Simulation summary

r2SCAN predicts that O1 Ti5 (space group C2/c) has a cell volume (Z = 4) of 356.8 Å³.
r2SCAN predicts that Au1 Cu1 In2 Sn4 (space group P3m1) has a cell volume of 197.9 Å³ and a number of atoms in the cell of 8.
HSE06+D3(BJ) predicts that Mo3 S5 Sn1 Te3 (space group P3m1) has a cell volume of 243.4 Å³, a number of formula units Z of 1 and a volume per atom of 20.28 Å³.
r2SCAN predicts that Al3 B1 N2 P2 (space group P3m1) has a cell volume (Z = 1) of 114.0 Å³.
PBEsol+D3(BJ) predicts that Ca1 Cd1 Ga3 (space group F222) has a cell volume of 391.1 Å³, a number of formula units Z of 4 and a volume per atom of 19.55 Å³.
PBEsol predicts that Ag1 Se2 Tm1 (space group R-3m) has a cell volume (hexagonal axes, Z = 3) of 269.3 Å³.
rVV10 predicts that ordered MoSe1.5Te0.5 (space group Pm) has a cell volume (6 atoms) of 138.5 Å³.
r2SCAN gives monoclinic iron germanide a cell volume (Z = 8) of 226.9 Å³.